DFT results

## ScPt6Zn (112) surface (#123)
r²SCAN results
remark: on (112), with the saddle 0.54 eV below the gas
r2SCAN activation energy for H2O dissociation from the gas phase: 0.00 eV

## Ta7Nb5 (201) surface (#65)
r²SCAN results
remark: on (201), with the saddle 0.57 eV below the gas
r2SCAN activation energy for H2O dissociation from the gas phase: 0.00 eV

## Hf4Ag2AlN2 (0001) surface (#194)
r²SCAN results
remark: on (0001), next to Ag
r2SCAN activation energy for H2O dissociation from the gas phase: 1.01 eV
Ea(H2O* dissociation, r2SCAN): 1.33 eV
transition-state energy ETS for dissociative adsorption of H2O (r²SCAN): 1.01 eV